First-principles data

1. AuBa3N (P2_1/m): r²SCAN+rVV10 field gradient Vzz (N) -0.27 ×10²¹ V/m², quadrupole coupling size (N) 0.135 MHz, highest NQR line (N) 0.106 MHz
2. Sr3NiTa2O9 (P-3m1): r²SCAN+U and HSE06 static dielectric constant 36.9; vs experiment: static permittivity 23 (perovskite, ceramic, microwave, 7 GHz)
3. Ba2Li3N4Ta (C2/c), conduction-band electrons: HSE06 + SOC Seebeck coefficient at 900 K (doping 1e+18 per cm³) -752 μV/K, Seebeck coefficient at 900 K (doping 1e+19 per cm³) -554 μV/K, Seebeck coefficient at 900 K (doping 1e+20 per cm³) -356 μV/K
4. HgLiRbTe (F-43m): DFT (r2SCAN) electron effective mass 0.36 electron masses
5. orthorhombic MgGeN2 (Pna21), Li on Mg's site, in the growth that favours it most: r²SCAN with HSE06 band edges (remark: further charges may be stable) formation energy with Fermi level in mid gap 1.49 eV
6. CrOsV4 (Cmmm): DFT (r2SCAN) bulk modulus 249 GPa
7. BaIn2Se3Te (C2): hybrid DFT (HSE06) mean distance from Te to its 2 nearest neighbours 2.787 Å, mean distance from Se to its 2 nearest neighbours 2.612 Å
8. pyrite-type O2Ru: DFT (PBE) elastic constant C33 462 GPa, elastic constant C44 160 GPa, elastic constant C66 160 GPa; vs experiment: C44 144 GPa (cubic Pa-3, Brillouin scattering)
9. ZrZn5Ga (P4/mmm): hybrid DFT (HSE06) volume 17.6 Å³ per atom
10. pseudolyonsite (Cu3O8V2): r²SCAN+U (remark: without scattering by spins) lattice thermal conductivity along a at 300 K by the Boltzmann equation in r2SCAN+U 6.82 W/(m K), lattice thermal conductivity along b at 300 K by the Boltzmann equation in r2SCAN+U 7.42 W/(m K), lattice thermal conductivity along c at 300 K by the Boltzmann equation in r2SCAN+U 4.23 W/(m K), lattice thermal conductivity in its best direction at 300 K by the Boltzmann equation in r2SCAN+U 7.42 W/(m K), mean lattice thermal conductivity with one isotope of each element at 300 K by the Boltzmann equation in r2SCAN+U 5.73 W/(m K)
11. I4MnSn (C2/m): r²SCAN+rVV10 calculated band gap 2.02 eV
12. Ag3C6K2N6Na (P-31m): DFT (r2SCAN) field gradient Vzz (K) 0.26 ×10²¹ V/m², field gradient's asymmetry (K) 0.00, quadrupole coupling size (K) 0.385 MHz, highest NQR line (K) 0.193 MHz, field gradient Vzz (Na) 0.00 ×10²¹ V/m², field gradient Vzz (Ag) -33.6 ×10²¹ V/m²
13. CaOSeZn (P6_3mc), fixed CaZnOS cell: SevenNet-0+D3(BJ) (machine-learned potential) lowest optical phonon at the zone centre (negative if imaginary) 58.34 cm⁻¹
14. ordered ZnSe0.75Te0.25 (Cm): PBEsol+D3 formation energy -0.45 eV per atom
15. In2Mg3S6 (R3), holes: HSE06 + SOC highest power factor over relaxation time (300 K) 8.6 ×10¹⁰ W/(m K² s), highest power factor over relaxation time (600 K) 16 ×10¹⁰ W/(m K² s), highest power factor over relaxation time (900 K) 18 ×10¹⁰ W/(m K² s)
16. Ca2SSb (R-3m): r²SCAN+rVV10 (remark: elastically unstable) density 3.64 g/cm³
17. LiAlH4 (P21/c), (11-1) surface: DFT (r2SCAN) surface energy 0.44 J/m²
18. B3Cd4O10Y (Cm): DFT (r2SCAN) field gradient Vzz (Y) -8.44 ×10²¹ V/m², field gradient's asymmetry (Y) 0.66
19. Sr3MgPtO6 (R-3c): r²SCAN shifted to the HSE06 gap onset of direct absorption at 1 per μm 4.64 eV, calculated onset above band gap 0.15 eV, onset of direct absorption at 10 per μm 4.90 eV, direct absorption at 589 nm 0.00 per μm, efficiency of an ideal solar cell 0.5 μm thick by direct absorption 0.0 %
20. Mg3Se2S (Cc), F on Se's site, site 4a at 0.38 0.25 0.63, in the growth that favours it most: r²SCAN+rVV10 with HSE06 band edges formation energy with Fermi level in mid gap 0.95 eV
21. Ag(C4H4N2)(NO2) (C2/c): r²SCAN+rVV10 mean Bader charge (Ag) 0.61 e, mean Bader charge (C) 0.55 e, mean Bader charge (O) -0.63 e, mean Bader charge (N) -0.70 e, mean Bader charge (H) 0.13 e
22. RhO2 on 6H-SiC(000-1): DFT (r2SCAN) interface energy -3.89 J/m²
23. Cu3In2Sn3 (R-3m): MACE-MPA-0 (machine-learned potential) shear modulus (Hill average) 12.35 GPa, Young's modulus (Hill average) 34.52 GPa, elastic constant C11 62.63 GPa, elastic constant C12 46.19 GPa, elastic constant C13 53.37 GPa, elastic constant C33 94.77 GPa
24. SeSn (P2_1/m), at 300 kelvin: r²SCAN+rVV10 median speed (heat carriers along the worst direction) 1.1 km/s, median lifetime (heat carriers along the worst direction) 8.5 ps
25. CoSc2 (I4/mmm): r²SCAN + SOC orbital moments (spins along c, Sc) -0.004 μB, orbital moments (spins along c, Co) 0.042 μB, orbital moments (spins along a, Sc) -0.003 μB, orbital moments (spins along a, Co) 0.045 μB
26. As2SSe2 (P-1): r²SCAN+rVV10 electrons per atom (filled shells, As 4s) 1.8, band centre from the valence band top (filled shells, As 4s) -11.06 eV, electrons per atom (filled shells, As 4p) 2.9, electrons per atom (filled shells, Se 4p) 4.2, band centre from the valence band top (filled shells, Se 4p) -3.08 eV, electrons per atom (filled shells, S 3p) 4.4
27. Bi2O5Sr2 (P2_1/m), Sn_Bi, reduced coordinates (0.62, 0.25, 0.04), position 2e: r²SCAN with HSE06 band edges transition level above valence band (+1/-1) 1.93 eV, transition level below conduction band (+1/-1) 1.28 eV
28. WMo2CrN4 (P-6m2), (11-20) surface, 5.6 Å film: hybrid DFT (HSE06) calculated band gap 0.00 eV
29. RhSr4 (Cmce): r²SCAN+rVV10 states at the Fermi level per eV per atom of its element (Sr 4d) 0.63, states at the Fermi level per eV per atom of its element (Rh 4d) 0.13
30. Bi6NpO12 (R-3): r²SCAN+U formation energy -1.73 eV per atom
31. F2HLi (R-3m), conduction-band electrons: r²SCAN + SOC Seebeck coefficient at 300 K (doping 1e+18 per cm³) -456 μV/K, Seebeck coefficient at 300 K (doping 1e+19 per cm³) -262 μV/K, Seebeck coefficient at 300 K (doping 1e+20 per cm³) -97 μV/K, Seebeck coefficient at 300 K (doping 1e+21 per cm³) -23 μV/K
32. scheelite CaO4W: DFT (r2SCAN) isotropic shear modulus 38.0 GPa, isotropic Young's modulus 99.1 GPa, isotropic Poisson's ratio 0.304, elastic constant C11 152 GPa, elastic constant C12 66.5 GPa, elastic constant C13 48.2 GPa; vs experiment: shear modulus 37.23 GPa (tetragonal, 293 K, Hill average of single-crystal elastic constants), Young's modulus 96 GPa, Poisson's ratio 0.29, C11 141 GPa (scheelite, single crystal, 298 K), C12 55.4 GPa (single crystal, 293 K), C13 50.4 GPa (single crystal, 293 K)